DFT (r2SCAN) gives MnZrSe$_{3}$ (C2/m) (absolute temperature 300 K) an upper cut-off frequency enclosing 50% of the integrated spectral thermal conductivity κ(ω) for 100 nm grains of 40 cm-1 and an upper cut-off frequency enclosing 90% of the integrated spectral thermal conductivity κ(ω) for 100 nm grains of 119 cm-1.
DFT (r2SCAN) predicts that In$_{3}$GeO$_{6}$ (Cmc2$_{1}$) (absolute temperature 300 K) has an upper cut-off frequency enclosing 50% of the integrated spectral thermal conductivity κ(ω) for 100 nm grains of 61 cm-1 and an upper cut-off frequency enclosing 90% of the integrated spectral thermal conductivity κ(ω) for 100 nm grains of 178 cm-1.
r2SCAN+rVV10 gives SnSe$_{2}$ (I$\bar{4}$2d) (absolute temperature 600 K) an upper cut-off frequency enclosing 50% of the integrated spectral thermal conductivity κ(ω) for 100 nm grains of 30 cm-1 and an upper cut-off frequency enclosing 90% of the integrated spectral thermal conductivity κ(ω) for 100 nm grains of 91 cm-1.
DFT (r2SCAN) predicts that Tb2OS2 (P21/c) (at 300 K) has an upper cut-off frequency enclosing 50% of the integrated spectral thermal conductivity κ(ω) for 100 nm grains of 56 cm-1 and an upper cut-off frequency enclosing 90% of the integrated spectral thermal conductivity κ(ω) for 100 nm grains of 160 cm-1.
DFT (r2SCAN) predicts that OsSb2 (Pnnm) (at 600 K) has an upper cut-off frequency enclosing 50% of the integrated spectral thermal conductivity κ(ω) for 100 nm grains of 95 cm-1 and an upper cut-off frequency enclosing 90% of the integrated spectral thermal conductivity κ(ω) for 100 nm grains of 165 cm-1.
DFT (r2SCAN) gives YScN2 (R-3m) (at 600 K) an upper cut-off frequency enclosing 50% of the integrated spectral thermal conductivity κ(ω) for 100 nm grains of 150 cm-1 and an upper cut-off frequency enclosing 90% of the integrated spectral thermal conductivity κ(ω) for 100 nm grains of 389 cm-1.
DFT (r2SCAN) gives NaNd(SO$_{4}$)$_{2}$ (P$\bar{1}$) (absolute temperature 300 K) an upper cut-off frequency enclosing 50% of the integrated spectral thermal conductivity κ(ω) for 100 nm grains of 54 cm-1 and an upper cut-off frequency enclosing 90% of the integrated spectral thermal conductivity κ(ω) for 100 nm grains of 182 cm-1.
r2SCAN+rVV10 gives ordered CdSe$_{0.8}$S$_{0.2}$ (P3m1) (absolute temperature 300 K) an upper cut-off frequency enclosing 50% of the integrated spectral thermal conductivity κ(ω) for 100 nm grains of 37 cm-1 and an upper cut-off frequency enclosing 90% of the integrated spectral thermal conductivity κ(ω) for 100 nm grains of 106 cm-1.